Simulation summary

When ordered Mg0.6Zn0.2Cd0.2 in Imm2 (at 0.5 GPa) is calculated with PBEsol, the density of states within about 0.2 eV of the Fermi level is 0.306 states/eV per atom.
We ran r2SCAN on SrMg2Sn2 in P4/nmm and found that its density of states within about 0.2 eV of the Fermi level is 0.163 states/eV per atom.